compound & symmetry & theory & result \\
\hline
TiMo2CN2 & P3m1 & PET-OMat-S (machine-learned potential) & cell volume V (Z = 1) 61.06 Å³; volume per atom 10.18 Å³ \\
BiRhO2S & P4mm & MACE-MPA-0 (machine-learned potential) & unit cell volume 82.38 Å³; number of formula units Z 1 \\
Ru5Si3 & Cmmm & r2SCAN & cell volume V 206.5 Å³; number of formula units Z 2 \\
TaNb3AsP3 & Pmm2 & PET-OMat-S (machine-learned potential) & volume of the conventional unit cell 132.2 Å³; number of atoms in the cell 8; volume per atom 16.52 Å³ \\
Lu2InGaN4 & Amm2 & HSE06 & unit cell volume 241.4 Å³; number of formula units Z 2 \\
MoWP2I2 & P-6m2 & PBE+D3(BJ) & unit cell volume 119.6 Å³; number of atoms in the cell 6 \\
Ca2LaSc & P4mm & r2SCAN+D3(BJ) & cell volume V 142.9 Å³; number of atoms in the cell 4 \\
NaYAsBr & R3m & r2SCAN & unit cell volume (hexagonal axes) 328.3 Å³; number of atoms in the cell 12 \\